* Sc10Ge3Sb3 (Amm2): r²SCAN magnetic moment 0.00 μB per formula unit
* KBa4Be4Nb2O6(BO3)4ICl2 (P4_2nm, #102): r²SCAN total spin moment 0.00 μB/formula unit
* LaRhS3 (Pnma, #62): r²SCAN+rVV10 magnetic moment 0.00 μB/formula unit
* SrNiUS4 (P21/m): r²SCAN total magnetic moment 1.16 μB/formula unit
* Cs4LiFeBr8 (P4/mmm, #123): GGA-PBEsol (remark: another spin order may be lower) total spin moment 2.83 μB per formula unit
* Mn4GeSe2 (I4/mmm, #139): r²SCAN net moment per formula unit 0.00 μB
* Co2PtAl (Pmmm, #47): GGA-PBEsol (remark: another spin order may be lower) net magnetic moment per formula unit 2.45 μB
* TaNi2Te2 (Pnma, #62): r²SCAN+rVV10 total spin moment per formula unit 0.00 μB
* Mn2Mg5Ga (Pbam, #55): r²SCAN (remark: another spin order may be lower) magnetic moment 7.46 μB per formula unit
* CsMnBiCl6 (P312): HISS magnetic moment per formula unit 5.00 μB
* RbCrSe2 (R3m, #160): HSE12s magnetic moment 3.0 μB per formula unit
* HfTiVSe6 (Cm, #8): BEEF-vdW (remark: another spin order may be lower) magnetic moment per formula unit 1.23 μB
* KVS2O8 (C2/m, #12): r²SCAN (remark: other calculations of this phase find no net moment) magnetic moment 2.00 μB per formula unit
* TiVIr2O8 (Immm): LDA magnetic moment 0.47 μB/formula unit
* TiH (Fm-3m, #225): r²SCAN total magnetic moment 0.00 μB/formula unit
* EuCa6 (R-3, #148): HSEsol (remark: another spin order may be lower) magnetic moment 8.32 μB/formula unit
* NbVRh4Sn2 (Cmmm, #65): GGA-PBEsol (remark: not the ground state) magnetic moment per formula unit 1.72 μB
* SiTe2 (Fdd2, #43): r²SCAN magnetic moment 0.00 μB per formula unit
* PbSi2O5 (Pmn2_1, #31): GGA-PBE magnetic moment per formula unit 0.00 μB
* Mg3Mn3Se2Te4 (P3m1): PBEsol+U (remark: another spin order may be lower) total magnetic moment 15.0 μB per formula unit
* NiAlF6 (R-3, #148): r²SCAN+U total spin moment 0.00 μB per formula unit
* NdTlS2 (R-3m, #166): PBEsol+SOC (remark: other calculations of this phase find no net moment) total spin moment 2.96 μB per formula unit
* CsTiBr3 (P6_3/mmc, #194): GGA-PBE (remark: other calculations of this phase find no net moment) total magnetic moment per formula unit 1.49 μB
* NiGa2Sb3 (P2_1/m, #11): r²SCAN+rVV10 magnetic moment 0.00 μB/formula unit